DFT results

(11-20)-oriented Ca2LaZn2Ga2 surface (space group R-3m, no. 166), 4.4 Å thick | DFT-HSE06 | work function 3.0 eV
SrNb8O14 (space group Pbam), (110) surface, ending in Sr2O2 over Nb | DFT-r2SCAN | work function 3.1 eV
Hf3Ge2 (space group P4/mbm), (301) surface | DFT-r2SCAN | work function 4.0 eV
Pb2Sc5Zr2N6 (space group P63/mmc), (0001) surface | r2SCAN+rVV10 | work function 4.8 eV
AgIn5, (010) film, t ≈ 13 Å, outermost In atoms replaced with Ga | DFT-HSE06 (remark: doubtful) | work function 4.5 eV
(101)-oriented ZrAu2 surface (space group I4/mmm, no. 139), a half-occupied layer of Au termination above Au | DFT-r2SCAN | work function 4.7 eV
(100)-oriented fluorite-type PtSn2 surface, 2 Sn termination above Pt | DFT-r2SCAN | work function 4.3 eV
(101)-oriented BaNi2Ge2 surface (space group I4/mmm, no. 139), Ge termination above Ni | DFT-r2SCAN | work function 4.2 eV
(10-10)-oriented In2GaN3 surface (space group P-3m1, no. 164), 8.3 Å thick | TASK | work function 5.1 eV
(110)-oriented WRu2Si surface (space group P4/mmm, no. 123), 4.0 Å thick | MVS | work function 4.7 eV
(001)-oriented SrCoZn2Ga surface (space group P4/mmm, no. 123), SrGa termination above CoZn2 | DFT-r2SCAN | work function 2.9 eV
(001)-oriented BaMg4Ge3 surface (space group P4/mmm, no. 123), a half-occupied layer of Ba termination above Ge | DFT-r2SCAN | work function 2.8 eV